{"formula": "BaSi2O5", "sg": "Pnma", "xc": "r²SCAN", "electron band mass [mₑ]": 0.50}
{"formula": "Fr2EuH4", "sg": "I4/mmm", "xc": "r2SCAN+rVV10", "electron band mass [mₑ]": 0.57}
{"formula": "LaAgF4", "sg": "No. 123", "xc": "PBEsol", "electron band mass [mₑ]": 0.56}
{"formula": "SrPtCl6", "sg": "No. 166", "xc": "HSE06+D3", "remark": "doubtful: it relaxed to a cell whose proportions differ from the given one's by over 8%", "electron band mass [mₑ]": 0.43}
{"formula": "Rb2K3S3", "sg": "No. 87", "xc": "r2SCAN+rVV10", "electron band mass [mₑ]": 0.76}
{"formula": "CdZn5S4Se2", "sg": "No. 156", "xc": "r2SCAN+D3(BJ)", "electron band mass [mₑ]": 0.17}
{"formula": "C22H30MgN4O12", "sg": "No. 2", "xc": "r2SCAN+rVV10", "electron band mass [mₑ]": 18.00}
{"formula": "Na2Ag2CuCl6", "sg": "No. 12", "xc": "r²SCAN", "electron band mass [mₑ]": 13.00}
{"formula": "LuMg2Cr3S8", "sg": "No. 166", "xc": "r²SCAN", "electron band mass [mₑ]": 1.20}
{"formula": "CaAgVO4", "sg": "P21/m", "xc": "r²SCAN", "electron band mass [mₑ]": 5.70}
{"formula": "Sr2Cr(CO3)F5", "sg": "No. 14", "xc": "r2SCAN+U", "electron band mass [mₑ]": 32.00}
{"formula": "FrAgMgS2", "sg": "No. 67", "xc": "r2SCAN+rVV10", "electron band mass [mₑ]": 0.48}
{"formula": "Ac3Al2CrO9", "sg": "No. 164", "xc": "r2SCAN+U", "electron band mass [mₑ]": 2.40}
{"formula": "Sr2Sb2O4BrCl", "sg": "No. 2", "case": "2/2 superlattice", "xc": "optB88-vdW", "electron band mass [mₑ]": 0.94}
{"formula": "Li3Sc2NpSe6", "sg": "C2/m", "xc": "r²SCAN", "electron band mass [mₑ]": 0.65}
{"formula": "GaSbAl4N2P4", "sg": "No. 8", "xc": "LDA", "electron band mass [mₑ]": 0.33}